Crystal & Symmetry & System & Method & Frequency at 50% cumulative lattice thermal conductivity [cm^-1] & Frequency at 90% cumulative lattice thermal conductivity [cm^-1] \\
\hline
Ca4AsPO & I4mm & at 300 K & r2SCAN meta-GGA & 55 & 320 \\
akimotoite (MgSiO3) & R-3 & at 600 K & r2SCAN meta-GGA & 156 & 418 \\